trigonal LiPd2Ga3 (P-3m1) by a learned potential, quasi-harmonic to first order, at constant pressure, on a structure that the potential relaxed and DFT didn't => heat capacity at constant pressure at 300 K by a learned potential 145.2 J/(mol K)
AlRhSb2O8 (Imm2) by a learned potential, quasi-harmonic to first order, at constant pressure, on a structure that the potential relaxed and DFT didn't => heat capacity at constant pressure at 300 K by a learned potential 205 J/(mol K)
hexagonal GdCo3B2 (P6/mmm) by a learned potential, quasi-harmonic to first order, at constant pressure, on a structure that the potential relaxed and DFT didn't => heat capacity at constant pressure at 300 K by a learned potential 126.6 J/(mol K)
triclinic Mn3O5 (P-1) by PET-OMat, quasi-harmonic to first order, at constant pressure, on a structure that the potential relaxed and DFT didn't => heat capacity at constant pressure at 300 K by a learned potential 151.2 J/(mol K)
orthorhombic NiSi4P3 (Pmm2) by a learned potential, quasi-harmonic to first order, at constant pressure, on a structure that the potential relaxed and DFT didn't => heat capacity at constant pressure at 300 K by a learned potential 161.6 J/(mol K)
rhombohedral YbCrN2 (R-3m) by PET-OMat, quasi-harmonic to first order, at constant pressure (on a structure that the potential relaxed and DFT didn't) => heat capacity at constant pressure at 300 K by a learned potential 79.6 J/(mol K)
trigonal Ni7Ga9 (P-3m1) by a learned potential, quasi-harmonic to first order, at constant pressure, on a structure that the potential relaxed and DFT didn't => heat capacity at constant pressure at 300 K by a learned potential 387 J/(mol K)
orthorhombic LuNiCd2 (Cmcm) by a learned potential, quasi-harmonic to first order, at constant pressure, on a structure that the potential relaxed and DFT didn't => heat capacity at constant pressure at 300 K by a learned potential 99.6 J/(mol K)
tetragonal LiCu4P2 (P42/mnm) by a learned potential, quasi-harmonic to first order, at constant pressure, on a structure that the potential relaxed and DFT didn't => heat capacity at constant pressure at 300 K by a learned potential 164.5 J/(mol K)
TiVB4 (P6/mmm) by PET-OMAD, quasi-harmonic to first order, at constant pressure (on a structure that the potential relaxed and DFT didn't) => heat capacity at constant pressure at 300 K by a learned potential 91.8 J/(mol K)
cubic HfTiRe2 (Fm-3m) by PET-OMAD, quasi-harmonic to first order, at constant pressure (on a structure that the potential relaxed and DFT didn't) => heat capacity at constant pressure at 300 K by a learned potential 95.2 J/(mol K)
tetragonal LaOsPO (P4/nmm) by PET-MAD, quasi-harmonic to first order, at constant pressure (on a structure that the potential relaxed and DFT didn't) => heat capacity at constant pressure at 300 K by a learned potential 88.0 J/(mol K)
trigonal NaFe2F6 (P312) by a learned potential, quasi-harmonic to first order, at constant pressure, on a structure that the potential relaxed and DFT didn't => heat capacity at constant pressure at 300 K by a learned potential 196.2 J/(mol K)
cubic TiTc2Al (Fm-3m) by PET-OMAD, quasi-harmonic to first order, at constant pressure (on a structure that the potential relaxed and DFT didn't) => heat capacity at constant pressure at 300 K by a learned potential 91.6 J/(mol K)
Mo2GaB2 (Cmmm) by a learned potential, quasi-harmonic to first order, at constant pressure, on a structure that the potential relaxed and DFT didn't => heat capacity at constant pressure at 300 K by a learned potential 98.5 J/(mol K)
hexagonal praseodymium(III) bromide (PrBr3) (P63/m) by PET-OMat, quasi-harmonic to first order, at constant pressure (on a structure that the potential relaxed and DFT didn't) => heat capacity at constant pressure at 300 K by a learned potential 101.2 J/(mol K) [measured: heat capacity = 101.7 J/(mol K) (298.15 K)]
cubic Li2LaIn (Fm-3m) by a learned potential, quasi-harmonic to first order, at constant pressure, on a structure that the potential relaxed and DFT didn't => heat capacity at constant pressure at 300 K by a learned potential 92.4 J/(mol K)
triclinic Na3LuH2Si2O8 (P-1) by a learned potential, quasi-harmonic to first order, at constant pressure, on a structure that the potential relaxed and DFT didn't => heat capacity at constant pressure at 300 K by a learned potential 270 J/(mol K)
Li5Pd4Zn2Ga7 (P-3m1) by a learned potential, quasi-harmonic to first order, at constant pressure, on a structure that the potential relaxed and DFT didn't => heat capacity at constant pressure at 300 K by a learned potential 428 J/(mol K)
hexagonal Ca3Ag3Ge2As (P-62m) by PET-OMAD, quasi-harmonic to first order, at constant pressure (on a structure that the potential relaxed and DFT didn't) => heat capacity at constant pressure at 300 K by a learned potential 222.3 J/(mol K)
hexagonal Zr3Nb2NiBi3 (P63/mcm) by a learned potential, quasi-harmonic to first order, at constant pressure, on a structure that the potential relaxed and DFT didn't => heat capacity at constant pressure at 300 K by a learned potential 219.6 J/(mol K)
NaCuSe (P4/nmm) by a learned potential, quasi-harmonic to first order, at constant pressure, on a structure that the potential relaxed and DFT didn't => heat capacity at constant pressure at 300 K by a learned potential 75.9 J/(mol K)
orthorhombic Cu2HgIn3 (Pmma) by a learned potential, quasi-harmonic to first order, at constant pressure, on a structure that the potential relaxed and DFT didn't => heat capacity at constant pressure at 300 K by a learned potential 151.2 J/(mol K)
monoclinic niobium diarsenide (NbAs2) (C2/m) by a learned potential, quasi-harmonic to first order, at constant pressure, on a structure that the potential relaxed and DFT didn't => heat capacity at constant pressure at 300 K by a learned potential 69.6 J/(mol K)